DFT results

When triclinic LiNp5S8 (space group P1, triclinic) is calculated with r2SCAN, the magnetisation is 0.76 T. When orthorhombic Ba(OH)2·H2O (space group Pmc2_1, orthorhombic) is calculated with r²SCAN and r²SCAN+rVV10, the static permittivity is 7.9. We ran r²SCAN+U on Sr3Mn2ZrO9 (space group P-3m1) and found that its gap slope with pressure is 35.7 meV/GPa, its computed gap slope with log volume is -6.32 eV, its computed least direct gap slope with log volume is -6.73 eV, its log moment slope with log volume is 0.47 and its hydrostatic bulk modulus is 177 GPa. We ran r²SCAN with HSE06 band edges on an O dopant on a S site (O_S) in monoclinic FePS (space group P2_1/c, monoclinic) (in the growth regime where the defect forms most readily) (remark: further charges may be stable) and found that its formation energy with Fermi level at valence band top (charge +2) is 1.21 eV, its formation energy with Fermi level at valence band top (charge +1) is 1.81 eV, its formation energy with Fermi level at valence band top (charge 0) is 2.46 eV, its formation energy with Fermi level at valence band top (charge -1) is 3.32 eV and its formation energy with Fermi level at valence band top (charge -2) is 4.81 eV. We ran r2SCAN on Zr2IrAu (space group P4/mmm) and found that its mean Bader charge (Zr) is 1.53 e, its mean Bader charge (Ir) is -1.74 e and its mean Bader charge (Au) is -1.32 e. When La2Ir3PdSn4 (space group P-4m2) is calculated with r2SCAN, the resistivity times mean free path along worst axis is 42.2 ×10⁻¹⁶ Ω m². When monoclinic ZnTa2O6 (space group C2, monoclinic) is calculated with HSE06+BSE, the binding energy of the lowest direct exciton is 0.835 eV, the energy of the lowest bright exciton is 5.017 eV and the refractive index at 589 nm with excitons is 2.166. When a (010) slab of orthorhombic InGaAs2 (space group Pmc2_1, orthorhombic) (21.6 Å thick film) is calculated with HSE06, the surface ionization energy is 5.10 eV.